{"compound": "SrAl2Ge2", "space_group": "P-3m1", "method": "r2SCAN meta-GGA", "specific heat c at T = 300 K [J g⁻¹ K⁻¹]": 0.409}
{"compound": "Al5 C3 N1", "space_group": "P63mc", "method": "r2SCAN meta-GGA", "specific heat c at T = 300 K [J g⁻¹ K⁻¹]": 0.802}